## AuSH (space group P1̄)
rVV10 results
remark: doubtful: it relaxed to a cell whose proportions differ from the given one's by over 8%
volume of the conventional unit cell: 116.2 Å³
number of formula units Z: 2

## sodium peroxide (space group P6₃/mmc)
r2SCAN meta-GGA results
unit-cell volume (8 atoms): 97.02 Å³

## mercury titanate (space group Imma)
DFT (PBEsol) results
unit-cell volume (Z = 4): 226.9 Å³

## silver(III) oxide (space group Fdd2)
PET-OMat-S+D3(BJ) (machine-learned potential) results
conventional cell volume: 501.2 Å³
number of atoms in the cell: 40
volume per atom: 12.53 Å³

## ZrCrGaC (space group P3m1)
HSE06 hybrid DFT results
unit-cell volume (16 atoms): 234.6 Å³

## trivanadium heptoxide (space group C2)
r2SCAN meta-GGA results
volume of the unit cell: 1172 Å³
number of atoms in the cell: 40
volume per atom: 29.31 Å³

## C₈H₈OSe₂ (space group P1̄)
rVV10 results
unit-cell volume: 410.9 Å³
number of atoms in the cell: 38
volume per atom: 10.81 Å³

## ordered Zn₀.₅Cd₀.₅Te (space group P4̄m2)
SevenNet-l3i5 (machine-learned potential) results
volume of the conventional unit cell: 131.4 Å³
number of atoms in the cell: 4
volume per atom: 32.86 Å³

## SnSTe (space group P3m1)
r2SCAN+D3(BJ) results
unit cell volume (6 atoms): 164.3 Å³

## Ag5InO4 (space group P2/m)
r2SCAN meta-GGA results
volume of the unit cell: 138.8 Å³
number of formula units Z: 1

## FeCo6Ni5 (space group Immm)
DFT (PBEsol) results
volume of the conventional unit cell: 251.2 Å³
number of atoms in the cell: 24
volume per atom: 10.47 Å³

## Pb3GeSn2 (space group P3m1)
LAK results
conventional cell volume: 238.4 Å³
number of atoms in the cell: 6
volume per atom: 39.74 Å³